Computed values

Compound	Symmetry	Theory	Result
ZnGa₃ON₃	P1, triclinic	HSE06	cell volume V (Z = 4) 369.3 Å³
Sr₂HfSnO₆	P4/mmm, tetragonal	PBE	cell volume 141.0 Å³; number of atoms in the cell 10; volume per atom 14.10 Å³
Nb₂VC	P6₃/mmc, hexagonal	PBEsol	unit cell volume (8 atoms) 111.1 Å³
TaAl	Cmmm, orthorhombic	PBE	volume of the unit cell (Z = 2) 67.33 Å³